We ran r²SCAN+rVV10 on SrCaMgAs2 (Cmc21) and found that its calculated energy gap of the non-polar reference is 0.31 eV.
When Ba14Sn3As12 (R3) is calculated with r²SCAN+rVV10, the calculated energy gap of the non-polar reference is 0.88 eV.